Calculated properties

La2Co2PbSi (P4mm); PBEsol+DMFT; γ_el: 61.62 mJ/(mol K²)